Computed values

Calculations on Ta$_2$O$_5$ (Cmmm) with GGA-PBE yield a unit-cell volume (Z = 2) of 198.3 Å³. Calculations on Mg$_2$CdZnO$_4$ (Pm) with AM05 yield a cell volume of 104.9 Å³, a number of atoms in the cell of 8 and a volume per atom of 13.11 Å³. With r2SCAN meta-GGA, we obtain for YNb3C3 (P4/mmm) a unit-cell volume (14 atoms) of 193.5 Å³. With r2SCAN meta-GGA, we obtain for La$_2$Rh$_2$Ag (Immm) a cell volume (10 atoms) of 224.5 Å³. With r2SCAN+SOC, we obtain for LaRuIrAsP (C2221) a cell volume V of 374.2 Å³ and a number of atoms in the cell of 20. Calculations on SnGe$_7$ (P-4m2) with GFN1-xTB (tight binding) yield a cell volume V of 201.8 Å³ and a number of formula units Z of 1. With MACE-MPA-0 (machine-learned potential), we obtain for NiAu$_2$Zn (P4/mmm) a cell volume V of 60.75 Å³ and a number of atoms in the cell of 4. With r2SCAN meta-GGA, we obtain for TiSn$_9$O$_{20}$ (Cmmm) a cell volume (60 atoms) of 716.4 Å³. With SevenNet-l3i5 (machine-learned potential), we obtain for Pb$_3$ZrSn$_2$O$_9$ (Amm2) a conventional cell volume of 440.3 Å³, a number of formula units Z of 2 and a volume per atom of 14.68 Å³. Calculations on Sc3Ti3C5 (Cm) with r2SCAN meta-GGA yield a volume of the conventional unit cell of 278.1 Å³, a number of formula units Z of 2 and a volume per atom of 12.64 Å³. Calculations on Hf$_2$ZrC$_2$N (P3m1) with r2SCAN+rVV10 yield a unit-cell volume (6 atoms) of 73.77 Å³. Calculations on WP (I41md) with TPSS yield a cell volume (8 atoms) of 115.5 Å³. With GGA-PBEsol, we obtain for U$_2$Ru$_2$Sn (P4/mbm) a volume of the conventional unit cell of 191.6 Å³ and a number of atoms in the cell of 10. With GGA-PBEsol, we obtain for Li2TiSiO5 (P4/nmm) a unit cell volume (18 atoms) of 181.6 Å³ and a volume per atom of 10.09 Å³. Calculations on Ba$_4$Bi$_2$S (I4/mmm) with GGA-PBEsol yield a unit cell volume (Z = 2) of 603.1 Å³. With r2SCAN meta-GGA, we obtain for MnSi (P2$_1$/c) a cell volume V (Z = 4) of 93.76 Å³. With r2SCAN meta-GGA, we obtain for Mg$_2$Pd$_3$Sn (P-3m1) a cell volume V (Z = 1) of 98.24 Å³. With r2SCAN+D3(BJ), we obtain for Bi$_2$In$_2$Sb$_2$S$_9$ (C2/m) a cell volume (Z = 2) of 729.9 Å³ and a volume per atom of 24.33 Å³. With PET-OMat-S (machine-learned potential), we obtain for HfVO4 (P4/mmm) a unit cell volume of 60.62 Å³ and a number of formula units Z of 1. Calculations on LiPt (P-6m2) with PET-OMAD-S (machine-learned potential) yield a volume of the unit cell (2 atoms) of 26.86 Å³ and a volume per atom of 13.43 Å³. Calculations on TiTa2C3 (Immm) with GGA-PBEsol yield a unit cell volume (12 atoms) of 127.4 Å³ and a volume per atom of 10.62 Å³. Calculations on TlPbI$_3$ (Pm-3m) with DFT-LDA yield a unit cell volume of 229.6 Å³ and a number of atoms in the cell of 5. With HSE06 hybrid DFT, we obtain for NbC (P6$_3$/mmc) a cell volume V (Z = 6) of 132.2 Å³. With BEEF-vdW, we obtain for Mg$_2$AgHg$_3$ (R-3m) a unit cell volume (hexagonal axes) of 440.8 Å³, a number of atoms in the cell of 18 and a volume per atom of 24.49 Å³.